Calculated properties

Compound & Symmetry & System & Functional & Remark & Result \\
\hline
trigonal Ga$_{2}$AlNAs$_{2}$ & P3m1 & in the unit cell of In$_{2}$AlNAs$_{2}$ & r2SCAN meta-GGA & - & lowest zone-center optical phonon frequency (negative if imaginary) 36.04 cm⁻¹ \\
orthorhombic ScTi$_{4}$N$_{5}$ & Immm & - & phonons alone in r²SCAN, at 300 K & - & conduction-electron mean free path at 300 K calculated with r2SCAN plus any correction for spin-orbit interaction 3.9 nm; resistivity due to electron-phonon scattering at 300 K 24.12 μΩ cm \\
Ag2MnAlTe4 & I-4 & - & r²SCAN+rVV10 & - & Mn-projected spin moment magnitude from a calculation with spin-orbit coupling 4.18 Bohr magnetons; total spin magnetization with SOC 4.06 μB per formula unit \\
triclinic ZnGa$_{2}$TeS$_{3}$ & P1 & - & r2SCAN meta-GGA & - & elastic tensor component C$_{44}$ 40.8 GPa; elastic tensor component C$_{55}$ 40.0 GPa; elastic tensor component C$_{66}$ 39.1 GPa; elastic tensor component C$_{14}$ 1.9 GPa; elastic tensor component C$_{15}$ -6.4 GPa; elastic tensor component C$_{16}$ 3.9 GPa \\
Ba2CrNbO6 & Fm-3m & - & r²SCAN+U & - & valence-band separation E$_{v1}$ − E$_{v2}$ within the VBM spin channel 0.26 eV \\
amorphous silicon-carbon-hydrogen (19 at.% Si, 50 at.% C and 31 at.% H, ρ = 1.668 g/cm³) & - & - & r²SCAN+rVV10 & a learned potential made the glass & 300 K min. thermal conductivity (Cahill-Pohl) 1.3 W/m·K; high-T Cahill-Watson-Pohl minimum thermal conductivity 1.6 W/m·K; v$_{L}$ 6.85 km/s; shear wave velocity 4.04 km/s \\
orthorhombic MgB$_{12}$C$_{2}$ & Imma & electrons & HSE06 + spin-orbit coupling & - & Seebeck coefficient α for a doping density of 1e+18/cm³ at 900 K -692 uV/K; Seebeck coefficient α for a doping density of 1e+19/cm³ at 900 K -494 uV/K; Seebeck coefficient α for a doping density of 1e+20/cm³ at 900 K -299 uV/K; Seebeck coefficient α for a doping density of 1e+21/cm³ at 900 K -119 uV/K \\
monoclinic Li$_{2}$Th(AsO$_{4}$)$_{2}$ & P2$_{1}$/c & - & r²SCAN shifted to the HSE06 gap & - & RI at 589 nm (along b) 1.76; refractive index at 589 nm for light polarized at 44° to a 1.77; principal index of refraction at λ = 589 nm with vibration direction 28° from c 1.80 \\